| Compound | Space group | Functional | V/N [A^3/atom] |
|---|---|---|---|
| Li2SiAs2 | P-4m2, no. 115 | r²SCAN | 18.4 |
| Li2BaGeS4 | I-42m | r²SCAN | 22.6 |